Computed values

Task: estimate the r²SCAN result for InO4Pa (space group No. 88).
Answer: crystallographic density D_x 8.84 g/cm^3, energy above the convex hull of competing phases 12 meV per atom and E_coh 6.36 eV atom⁻¹

Q: What does r2SCAN+rVV10 with HSE06 band edges give for P-4m2 CdZnTe2(100) [zincblende (110)] on P4mm BaTiO3(110), fit 2?
A: The valence band offset (film relative to the substrate) is 2.28 eV and the conduction band offset (film relative to the substrate) is 0.525 eV.

Task: estimate the r²SCAN result for AuKO8S2 (space group No. 2).
Answer: calculated band gap E_g 2.20 eV

Q: What does HSE give for V6Zn2C (space group Immm) (on the lattice of V6Al2C)?
A: The calculated band gap E_g is 0.00 eV.

Q: What does r²SCAN give for LaNi2PSb (space group No. 129)?
A: The spectral reflectance R(λ) at 450 nm is 44 %, the spectral reflectance R(λ) at 550 nm is 47 %, the spectral reflectance R(λ) at 633 nm is 49 % and the spectral reflectance R(λ) at 650 nm is 49 %.

Task: estimate the HSE result for neutral Pd on the Zn site (site 2 of 3) in MgPd4Zn3 (space group No. 123) (32-site supercell).
Answer: DOS within ~0.4 eV of E_F 0.173 states/eV per atom

Q: What does r2SCAN shifted to the HSE06 gap + SOC give for Br3H3PbS (space group No. 8)?
A: The direct absorption edge (α = 1 μm⁻¹) is 2.97 eV, the calculated energy difference ΔE (absorption onset minus band gap) is 0.22 eV, the direct absorption edge (α = 10 μm⁻¹) is 3.24 eV, the direct absorption coefficient at 589 nm is 0.00 per μm and the η_max of an ideal 0.5 μm thick solar cell (direct transitions only) is 4.5 %.

Q: What does r2SCAN with HSE06 band edges give for a substitutional N impurity at the O site in GeLi4O4 (space group No. 63) (Wyck. 8f, x/a = 0, y/b = 0.2, z/c = 0.51)?
A: The emission linewidth at 300 K for hole capture by the -1 charge state is 0.73 eV.

Task: estimate the r2SCAN+rVV10 result for C11H7BF9N3 (space group No. 4).
Answer: average Bader volume per C atom 8.0 Å³, average Bader volume per H atom 5.9 Å³, average Bader volume per B atom 1.0 Å³, average Bader volume per N atom 11.8 Å³ and average Bader volume per F atom 15.7 Å³

Q: What does r²SCAN give for Ag4AuZn10 (space group No. 12)?
A: The real part of the dielectric function at 633 nm is -21 and the optical dielectric constant (imaginary part, 633 nm) is 9.8.

Task: estimate the r²SCAN result for AlSi3Sr4 (space group No. 25).
Answer: interband imaginary permittivity ε″ at 0.5 eV 4.8, interband imaginary permittivity ε″ at 0.75 eV 7.3, interband imaginary permittivity ε″ at 1 eV 11, interband imaginary permittivity ε″ at 1.25 eV 9.6, interband imaginary permittivity ε″ at 1.5 eV 10 and interband imaginary permittivity ε″ at 2 eV 10

Task: estimate the r²SCAN result for MnSbZn (space group No. 11).
Answer: DOS at E_F 0.40 per eV per atom